At the DFT (PBEsol) level, Ag4Au5Cu [P2/m, monoclinic] shows a volume of the conventional unit cell of 163.0 Å³, a number of formula units Z of 1 and a volume per atom of 16.30 Å³. According to r2SCAN meta-GGA, LaGaH6 [R-3m, rhombohedral] has a cell volume (hexagonal axes, 24 atoms) of 226.8 Å³. According to r2SCAN meta-GGA, SrAu2SnS4 [I222, orthorhombic] has a conventional cell volume (Z = 2) of 413.4 Å³. According to optB86b-vdW, Sr2ZnSn2OS6 [P-42_1m, tetragonal] has a cell volume (Z = 2) of 591.4 Å³. According to r²SCAN+rVV10, SiBAsO6 [P1, triclinic] has a unit cell volume (9 atoms) of 96.93 Å³ and a volume per atom of 10.77 Å³. At the r²SCAN-L level, L12 FePt3 [Pm-3m, cubic] shows a volume of the conventional unit cell of 59.80 Å³ and a number of formula units Z of 1. According to DFT (PBEsol), beta-brass (CuZn) [Pm-3m] has a volume of the unit cell (Z = 1) of 24.55 Å³. According to rev-vdW-DF2, SbOBr [P4/nmm, tetragonal] has a cell volume V (6 atoms) of 120.2 Å³. According to r2SCAN meta-GGA, Cs2PaTaO6 [Fm-3m, cubic] has a cell volume (40 atoms) of 621.2 Å³ and a volume per atom of 15.53 Å³. At the RPBE level, Mg2HgSTe2 [P3m1, trigonal] shows a unit-cell volume (6 atoms) of 194.5 Å³. According to MACE-MPA-0 (machine-learned potential), PtCu5 [P4/mmm, tetragonal] (remark: doubtful: it relaxed to a cell whose proportions differ from the given one's by over 8%) has a unit cell volume of 76.21 Å³ and a number of formula units Z of 1. At the r2SCAN meta-GGA level, guanajuatite (Bi2Se3) shows a conventional cell volume of 593.5 Å³, a number of formula units Z of 4 and a volume per atom of 29.67 Å³. According to DFT (PBEsol), TlIn(OH)4 [C2, monoclinic] has a unit cell volume (20 atoms) of 231.8 Å³ and a volume per atom of 11.59 Å³. According to DFT (PBE), PbSb2O6-type SrSb2O6 [P-31m] has a cell volume (9 atoms) of 135.6 Å³. At the r²SCAN+rVV10 level, LiLu2CuTe4 [P-1, triclinic] shows a volume of the unit cell of 441.0 Å³ and a number of formula units Z of 2. According to PET-OMat-S (machine-learned potential), Ga4AlInN2As4 [P1] has a unit cell volume of 237.0 Å³, a number of formula units Z of 1 and a volume per atom of 19.75 Å³. At the r²SCAN+rVV10 level, Li(NH3)I [Cmc2_1, orthorhombic] shows a cell volume V of 380.4 Å³, a number of atoms in the cell of 24 and a volume per atom of 15.85 Å³. At the PET-OMat-S (machine-learned potential) level, In4N3As [P3m1, trigonal] shows a volume of the unit cell (Z = 1) of 151.1 Å³. At the r²SCAN+rVV10 level, BaB3N3F2 [P321, trigonal] shows a cell volume (Z = 1) of 116.0 Å³. At the r²SCAN+rVV10 level, Zn4SbPI2 [P2_1, monoclinic] shows a volume of the conventional unit cell (Z = 2) of 445.1 Å³. According to DFT (PBEsol), Y3In3SeS5 [Cm, monoclinic] has a conventional cell volume (24 atoms) of 602.3 Å³. At the r²SCAN+rVV10 level, KAlTe2 [I4/mcm, tetragonal] shows a conventional cell volume of 507.4 Å³ and a number of atoms in the cell of 16. At the DFT (PBE) level, SbNbTe4 [Cmmm, orthorhombic] shows a unit cell volume of 419.0 Å³ and a number of atoms in the cell of 12. According to r2SCAN meta-GGA, L12 ZrIr3 [Pm-3m, cubic] has a unit cell volume (Z = 1) of 62.11 Å³.